Simulation summary

Compound	Space group	Theory	Remark	Result
SrPoO3	P2_1/c, No. 14	r2SCAN	-	shortest Po–O bond length 2.00 Å; shortest Sr–O bond length 2.52 Å
hexagonal Mn3Ge	P63/mmc	r2SCAN	-	shear modulus 61 GPa
Ag2BiCuF8	P-1, No. 2	r2SCAN+U	-	unscreened plasma frequency 0.65 eV; root-mean-square Fermi velocity 0.79 ×10⁵ m/s; product of resistivity and mean free path 99.3 ×10⁻¹⁶ Ω m²; ħω_p,min 0.47 eV; Drude plasma energy (maximum over directions) 0.80 eV; product of resistivity and electron mean free path along the most favourable axis 66.2 ×10⁻¹⁶ Ω m²
Pm-3m LaCd(111) on P-3m1 HfS2(0001)	-	r2SCAN+rVV10	this method failed a lab check: work of separation	work of interfacial separation 1.50 J m⁻²
Rb2InGe4As7	Cm, No. 8	r2SCAN+rVV10	-	signed distance to the hull of all other phases (positive above) -1 meV atom⁻¹
Mg3Ni6Si5	Pmmn, No. 59	r2SCAN	-	CIELAB lightness 76; redness (a*) 1; CIELAB b* 2; chroma (C*ab) 2
Fe3Pd2	P4/mmm	r2SCAN	-	density of states at the Fermi level 0.63 per eV per atom
LiPbMgCl5	C2/c, No. 15	r2SCAN+rVV10	-	calculated direct gap Eg,dir with spin-orbit coupling included 3.24 eV